DFT results

crystal, symmetry, functional, result
Ti2PS10, P2_12_12, r²SCAN+rVV10 shifted to the HSE06 gap, refractive index at long wavelengths 2.46; electronic permittivity 6.03; refractive index at 589 nm 2.72; birefringence at long wavelengths 0.195; birefringence at 589 nm 0.339; onset of direct absorption at 1 per μm 1.92 eV
Cs2SeBr6, Fm-3m, r²SCAN+rVV10 shifted to the HSE06 gap, refractive index at long wavelengths 2.30; electronic permittivity 5.30; refractive index at 589 nm 2.59; onset of direct absorption at 1 per μm 2.76 eV; calculated onset above band gap 0.29 eV; onset of direct absorption at 10 per μm 2.81 eV
C24H16O4, C2, r²SCAN+rVV10 shifted to the HSE06 gap, refractive index at long wavelengths 1.88; electronic permittivity 3.54; refractive index at 589 nm 1.95; birefringence at long wavelengths 0.444; birefringence at 589 nm 0.524; Abbe number 17
CaScIO6, P-31c, r²SCAN shifted to the HSE06 gap, refractive index at long wavelengths 1.83; electronic permittivity 3.34; refractive index at 589 nm 1.86; birefringence at long wavelengths 0.087; birefringence at 589 nm 0.094; Abbe number 43
SmCaNaBr6, P-31c, r²SCAN+rVV10 shifted to the HSE06 gap, refractive index at long wavelengths 1.80; electronic permittivity 3.24; refractive index at 589 nm 1.84; birefringence at long wavelengths 0.018; birefringence at 589 nm 0.020; Abbe number 30
NiBiSbO6, P4_2nm, r²SCAN+U shifted to the HSE06 gap, refractive index at long wavelengths 2.26; electronic permittivity 5.11; refractive index at 589 nm 2.50; birefringence at long wavelengths 0.081; birefringence at 589 nm 0.036; onset of direct absorption at 1 per μm 1.99 eV
HfRaF6, R-3m, r²SCAN shifted to the HSE06 gap, refractive index at long wavelengths 1.53; electronic permittivity 2.34; refractive index at 589 nm 1.54; birefringence at long wavelengths 0.026; birefringence at 589 nm 0.027; Abbe number 94
AlCeTlS4, P2_1/m, r²SCAN+rVV10 shifted to the HSE06 gap, refractive index at long wavelengths 2.79; electronic permittivity 7.77; refractive index at 589 nm 3.38; birefringence at long wavelengths 0.224; birefringence at 589 nm 0.375; onset of direct absorption at 1 per μm 1.38 eV
Li3CsCl4, Cmcm, r²SCAN shifted to the HSE06 gap, refractive index at long wavelengths 1.65; electronic permittivity 2.71; refractive index at 589 nm 1.66; birefringence at long wavelengths 0.014; birefringence at 589 nm 0.015; Abbe number 51
Cr4InLiS8, F-43m, r²SCAN shifted to the HSE06 gap, refractive index at long wavelengths 2.75; electronic permittivity 7.59; refractive index at 589 nm 3.24; onset of direct absorption at 1 per μm 2.04 eV; calculated onset above band gap 0.38 eV; onset of direct absorption at 10 per μm 2.39 eV
Al2MnI6Cl2, C2/m, r²SCAN+U+rVV10 shifted to the HSE06 gap, refractive index at long wavelengths 1.94; electronic permittivity 3.78; refractive index at 589 nm 2.00; birefringence at long wavelengths 0.106; birefringence at 589 nm 0.120; Abbe number 24
UTl4O5, I4/m, r²SCAN shifted to the HSE06 gap, refractive index at long wavelengths 2.39; electronic permittivity 5.70; refractive index at 589 nm 2.51; birefringence at long wavelengths 0.006; birefringence at 589 nm 0.003; onset of direct absorption at 1 per μm 2.94 eV
Ba3SmRu2O9, P63/mmc, r²SCAN shifted to the HSE06 gap, refractive index at long wavelengths 2.40; electronic permittivity 5.76; refractive index at 589 nm 2.43; birefringence at long wavelengths 0.307; birefringence at 589 nm 0.663; onset of direct absorption at 1 per μm 1.72 eV
KLi3GeO4, P-1, r²SCAN shifted to the HSE06 gap, refractive index at long wavelengths 1.65; electronic permittivity 2.72; refractive index at 589 nm 1.67; birefringence at long wavelengths 0.007; birefringence at 589 nm 0.008; Abbe number 54
BaCeO2I, Cmcm, r²SCAN+U shifted to the HSE06 gap, refractive index at long wavelengths 1.94; electronic permittivity 3.78; refractive index at 589 nm 1.99; birefringence at long wavelengths 0.083; birefringence at 589 nm 0.091; onset of direct absorption at 1 per μm 2.97 eV
AlK3Te3, P2_1/c, r²SCAN+rVV10 shifted to the HSE06 gap, refractive index at long wavelengths 2.14; electronic permittivity 4.57; refractive index at 589 nm 2.27; birefringence at long wavelengths 0.042; birefringence at 589 nm 0.055; Abbe number 12
FeGd2LiO6, R-3, r²SCAN+U shifted to the HSE06 gap, refractive index at long wavelengths 2.52; electronic permittivity 6.33; refractive index at 589 nm 2.77; birefringence at long wavelengths 0.018; birefringence at 589 nm 0.007; Abbe number 6.0
CuB2C8N8, C2/m, r²SCAN+rVV10 shifted to the HSE06 gap, refractive index at long wavelengths 1.58; electronic permittivity 2.51; refractive index at 589 nm 1.60; birefringence at long wavelengths 0.018; birefringence at 589 nm 0.018; Abbe number 64
NbLi2CsS4, I-42m, r²SCAN+rVV10 shifted to the HSE06 gap, refractive index at long wavelengths 2.20; electronic permittivity 4.83; refractive index at 589 nm 2.35; birefringence at long wavelengths 0.047; birefringence at 589 nm 0.064; Abbe number 9.7
TaMgLaBaO6, F-43m, r²SCAN shifted to the HSE06 gap, refractive index at long wavelengths 2.05; electronic permittivity 4.20; refractive index at 589 nm 2.09; Abbe number 37; onset of direct absorption at 1 per μm 5.22 eV; calculated onset above band gap 0.12 eV
Li2RbPSe4, I-42m, r²SCAN+rVV10 shifted to the HSE06 gap, refractive index at long wavelengths 2.18; electronic permittivity 4.75; refractive index at 589 nm 2.29; birefringence at long wavelengths 0.040; birefringence at 589 nm 0.046; onset of direct absorption at 1 per μm 3.34 eV
BOF, Cm, r²SCAN+rVV10 shifted to the HSE06 gap, refractive index at long wavelengths 1.46; electronic permittivity 2.13; refractive index at 589 nm 1.47; birefringence at long wavelengths 0.155; birefringence at 589 nm 0.161; Abbe number 89
PdBa3As2, Pnma, r²SCAN+rVV10 shifted to the HSE06 gap, refractive index at long wavelengths 3.29; electronic permittivity 10.8; refractive index at 589 nm 3.91; birefringence at long wavelengths 0.196; birefringence at 589 nm 0.128; onset of direct absorption at 1 per μm 0.91 eV
NpBiY2O8, Cmmm, r²SCAN shifted to the HSE06 gap, refractive index at long wavelengths 2.73; electronic permittivity 7.48; birefringence at long wavelengths 1.470; birefringence at 589 nm 2.766; onset of direct absorption at 1 per μm 1.30 eV